Calculated properties

optB88-vdW predicts that MoTiSi3C5 (space group P3m1) has a cell volume (10 atoms) of 115.5 Å³.

r2SCAN+rVV10 predicts that In27P26N (space group No. 216) has a conventional cell volume (Z = 4) of 5411 Å³.

TPSS predicts that KP2 (space group Fd-3m) has a unit cell volume (Z = 8) of 494.5 Å³.

r2SCAN meta-GGA gives Ca9Pb3O2 (space group No. 164) a cell volume V (Z = 1) of 354.2 Å³.

SevenNet-l3i5 (machine-learned potential) gives CeHgSn (space group No. 186) a cell volume V (Z = 2) of 167.5 Å³.

PET-OMat-S (machine-learned potential) gives TbFe4Au (space group No. 216) a cell volume of 361.9 Å³ and a number of atoms in the cell of 24.

r2SCAN meta-GGA predicts that Be2Mg2Se3Te (space group No. 160) has a unit cell volume (hexagonal axes) of 555.8 Å³ and a number of formula units Z of 3.

r2SCAN+rVV10 predicts that Tl2MnReCl6 (space group No. 87) has a unit-cell volume (20 atoms) of 465.4 Å³.

MACE-MPA-0 (machine-learned potential) predicts that Ru2CoNiSi8 (space group No. 160) has a unit cell volume (hexagonal axes) of 509.7 Å³ and a number of atoms in the cell of 36.

r2SCAN+rVV10 predicts that LiTeBr4 (space group No. 66) has a conventional cell volume of 697.2 Å³ and a number of atoms in the cell of 24.

DFT (PBEsol) gives Fe3Pt2Pd (space group No. 123) a unit cell volume (Z = 1) of 80.12 Å³.

DFT (PBEsol) gives AuIn (space group Pm-3m) a unit cell volume (2 atoms) of 40.01 Å³.

DFT (PBE) predicts that Sn3Ge (space group P-4m2) has a volume of the unit cell of 133.5 Å³, a number of atoms in the cell of 4 and a volume per atom of 33.38 Å³.

r2SCAN+rVV10 predicts that SnPo (space group No. 166) has a volume of the unit cell (hexagonal axes) of 419.6 Å³ and a number of atoms in the cell of 12.

r2SCAN meta-GGA gives ZrW2CrC4 (space group R3m) a cell volume (hexagonal axes) of 256.4 Å³ and a number of atoms in the cell of 24.

PBE+U predicts that PtV2Nb2O9 (space group No. 36) has a cell volume of 650.7 Å³ and a number of formula units Z of 4.